Computed values

1. WNiRhPt in I-4m2: r²SCAN unscreened plasma energy of free electrons 4.96 eV, least unscreened plasma energy over polarisations 4.82 eV, sunlight absorbed by an opaque piece 39 %, daylight through a 10 nm film 11 %, width of hyperbolic range 0.00 eV, mean interband ε2 from 800 to 2500 nm 34
2. CaMo2B6 in Immm: r²SCAN unscreened plasma energy of free electrons 4.95 eV, least unscreened plasma energy over polarisations 4.62 eV, lowest plasmon 20.52 eV, plasmonic quality −ε1/ε2 at 633 nm 0.10, sunlight absorbed by an opaque piece 44 %, daylight through a 10 nm film 33 %
3. MnSi2 in P4/mmm: r²SCAN unscreened plasma energy of free electrons 2.18 eV, least unscreened plasma energy over polarisations 1.52 eV, interband onset 0.50 eV, sunlight absorbed by an opaque piece 58 %, daylight through a 10 nm film 27 %, width of hyperbolic range 0.10 eV
4. YPt2GaGe in P4/nmm: r²SCAN unscreened plasma energy of free electrons 4.80 eV, least unscreened plasma energy over polarisations 3.62 eV, lowest plasmon 15.33 eV, plasmonic quality −ε1/ε2 at 633 nm 0.56, sunlight absorbed by an opaque piece 40 %, daylight through a 10 nm film 44 %
5. MgPd5Au6 in Immm: r²SCAN unscreened plasma energy of free electrons 5.53 eV, least unscreened plasma energy over polarisations 5.09 eV, plasmonic quality −ε1/ε2 at 633 nm 0.42, sunlight absorbed by an opaque piece 35 %, daylight through a 10 nm film 29 %, width of hyperbolic range 0.00 eV
6. MgNiCu4Zn2 in P4/mmm: r²SCAN unscreened plasma energy of free electrons 7.12 eV, least unscreened plasma energy over polarisations 6.70 eV, lowest plasmon 11.93 eV, plasmonic quality −ε1/ε2 at 633 nm 0.86, sunlight absorbed by an opaque piece 26 %, daylight through a 10 nm film 30 %
7. Sr2Rh4ZnGa3 in P-4m2: r²SCAN unscreened plasma energy of free electrons 3.48 eV, least unscreened plasma energy over polarisations 2.80 eV, lowest plasmon 12.48 eV, plasmonic quality −ε1/ε2 at 633 nm 0.30, sunlight absorbed by an opaque piece 39 %, daylight through a 10 nm film 28 %
8. TiVNi6 in P-6m2: r²SCAN unscreened plasma energy of free electrons 2.53 eV, lowest plasmon 11.25 eV, plasmonic quality −ε1/ε2 at 633 nm 0.02, sunlight absorbed by an opaque piece 35 %, daylight through a 10 nm film 10 %, width of hyperbolic range 0.00 eV
9. Zn6Ga in R-3: r²SCAN unscreened plasma energy of free electrons 7.30 eV, least unscreened plasma energy over polarisations 6.91 eV, lowest plasmon 12.05 eV, plasmonic quality −ε1/ε2 at 633 nm 0.73, sunlight absorbed by an opaque piece 19 %, daylight through a 10 nm film 8 %
10. Zr3ZnN in Cmcm: r²SCAN unscreened plasma energy of free electrons 3.29 eV, least unscreened plasma energy over polarisations 1.85 eV, lowest plasmon 15.74 eV, plasmonic quality −ε1/ε2 at 633 nm 0.01, sunlight absorbed by an opaque piece 47 %, daylight through a 10 nm film 27 %
11. La2AgZn3 in Fmmm: r²SCAN unscreened plasma energy of free electrons 3.62 eV, least unscreened plasma energy over polarisations 3.50 eV, lowest plasmon 11.93 eV, plasmonic quality −ε1/ε2 at 633 nm 0.76, sunlight absorbed by an opaque piece 33 %, daylight through a 10 nm film 33 %
12. La2Ni5Cu5 in Pmmm: r²SCAN unscreened plasma energy of free electrons 3.87 eV, least unscreened plasma energy over polarisations 3.09 eV, lowest plasmon 8.67 eV, plasmonic quality −ε1/ε2 at 633 nm 0.32, sunlight absorbed by an opaque piece 38 %, daylight through a 10 nm film 24 %